Calculated properties

## NaGe (C2/c)
r²SCAN+rVV10 results
density: 3.33 g/cm³
energy above competing phases: -74 meV/atom
cohesive energy: 2.81 eV/atom
lab value: NaGe (monoclinic, P21/c): density 3.09 g/cm³

## LiTiRhSn (F4̄3m)
r2SCAN results
density: 7.48 g/cm³
cohesive energy: 4.46 eV/atom

## Na₂Cd (Ibam)
r²SCAN+rVV10 results
density: 2.92 g/cm³
energy above competing phases: 61 meV/atom
cohesive energy: 1.19 eV/atom
states at Fermi level: 0.40 per eV per atom

## Y₂₀Al₁₉B₁₈ (P3̄m1)
r2SCAN results
density: 4.29 g/cm³
energy above competing phases: 38 meV/atom
cohesive energy: 5.16 eV/atom
states at Fermi level: 0.40 per eV per atom

## K2VAsO5 (P21/m)
r2SCAN results
density: 3.13 g/cm³
cohesive energy: 4.75 eV/atom

## LiNiAl (Fdd2)
r2SCAN results
density: 4.27 g/cm³
energy above competing phases: 202 meV/atom
cohesive energy: 3.52 eV/atom
states at Fermi level: 0.35 per eV per atom

## TiRuRhAl (P4mm)
r2SCAN results
density: 8.306 g/cm³
mean distance to the nearest neighbour: 2.609 Å
lattice constant a: 3.051 Å
lattice constant c: 5.989 Å
mean distance from the Ti site to its 14 nearest neighbours: 2.803 Å

## Ba3La2Cu4O10 (I4mm)
r2SCAN results
density: 6.52 g/cm³
energy above competing phases: 15 meV/atom
cohesive energy: 5.27 eV/atom

## CsNaPd₄Si₄ (Amm2)
r2SCAN results
density: 5.35 g/cm³
energy above competing phases: 31 meV/atom
cohesive energy: 4.17 eV/atom
states at Fermi level: 0.18 per eV per atom

## Sc₃Be₂Si₂As (P6̄m2)
r²SCAN+rVV10 results
density: 3.59 g/cm³
energy above competing phases: 38 meV/atom
cohesive energy: 4.98 eV/atom
states at Fermi level: 0.23 per eV per atom

## Na₄Mn₃O₈ (F222)
r²SCAN+U results
density: 4.13 g/cm³

## Li2Tl2SiTe4 (Ibam)
r²SCAN+rVV10 results
density: 5.84 g/cm³
energy above competing phases: 18 meV/atom
cohesive energy: 3.08 eV/atom

## N2S3Cl2 (P21)
r²SCAN+D4 results
density: 2.05 g/cm³
energy above competing phases: 331 meV/atom

## GeSiTe₃ (C2/m)
vdW-DF3-opt2 results
density: 4.47 g/cm³

## LiSnP (P4/nmm)
r2SCAN results
density: 3.900 g/cm³
mean distance to the nearest neighbour: 2.479 Å
lattice constant a: 3.833 Å
lattice constant c: 9.079 Å
mean distance from the Li site to its 6 nearest neighbours: 2.850 Å

## PdAs₃ (Im3̄)
r²SCAN+rVV10 results
density: 6.77 g/cm³
energy above competing phases: 60 meV/atom
cohesive energy: 3.62 eV/atom
states at Fermi level: 0.55 per eV per atom

## Sm2ONCl (P3m1)
r2SCAN results
density: 6.41 g/cm³
energy above competing phases: 9 meV/atom

## Ti2SnB2 (P-6m2)
PBEsol results
density: 6.24 g/cm³
states at Fermi level: 0.30 per eV per atom

## Cs2LiLaI6 (P21/c)
r²SCAN+rVV10 results
density: 4.45 g/cm³
energy above competing phases: 6 meV/atom
cohesive energy: 3.32 eV/atom
lab value: Cs2LiLaI6 (elpasolite, Fm-3m): density 4.3 g/cm³ (approximate value, Ce-doped)

## MgTiN2 (R-3m)
r²SCAN+rVV10 results
density: 4.28 g/cm³
energy above competing phases: -126 meV/atom
cohesive energy: 5.71 eV/atom

## UNb3B6 (Amm2)
PBE results
density: 8.82 g/cm³
cohesive energy: 7.14 eV/atom
states at Fermi level: 0.60 per eV per atom

## AlOBr (Pca2₁)
rev-vdW-DF2 results
density: 3.35 g/cm³
energy above competing phases: 27 meV/atom

## TlHgInTe4 (I-4)
r²SCAN+rVV10 results
density: 6.90 g/cm³
energy above competing phases: 61 meV/atom
cohesive energy: 2.51 eV/atom

## Na₂LiSbSe₃ (Pna2₁)
r²SCAN+rVV10 results
density: 3.73 g/cm³
energy above competing phases: 38 meV/atom
cohesive energy: 3.09 eV/atom

## Tc₆CoGe (Pmm2)
r2SCAN results
density: 10.92 g/cm³
energy above competing phases: 50 meV/atom
cohesive energy: 5.78 eV/atom
states at Fermi level: 0.66 per eV per atom

## cubic Rb₂SnBr₆
r²SCAN+rVV10 results
density: 4.31 g/cm³
energy above competing phases: -103 meV/atom
cohesive energy: 2.96 eV/atom

## CsTl2LuF6 (Pc)
PBE results
density: 6.15 g/cm³
energy above competing phases: -2 meV/atom
cohesive energy: 4.47 eV/atom

## Pb3ScCl9 (R-3)
r2SCAN results
density: 4.49 g/cm³
energy above competing phases: 55 meV/atom
cohesive energy: 3.52 eV/atom

## Li3CrF6 (R3)
r²SCAN+U results
density: 3.20 g/cm³
energy above competing phases: -11 meV/atom

## Li₄Co₃O₇ (P1)
r²SCAN+U results
density: 4.66 g/cm³

## K₃Mn₂AuO₄ (P4/mmm)
r2SCAN results
density: 4.81 g/cm³
energy above competing phases: 180 meV/atom
cohesive energy: 3.87 eV/atom

## body-centered cubic Li, under biaxial strain of -1.5% in the (001) plane
PBEsol results
density: 0.571 g/cm³
mean distance to the nearest neighbour: 2.971 Å
shortest distance from Li to its first shell of neighbours: 2.971 Å
longest distance from Li to its first shell of neighbours: 2.971 Å
strain normal to the (001) plane: 2.651 %
lab value: unstrained Li (bc cubic, Im-3m): density 0.534 g/cm³ (293 K)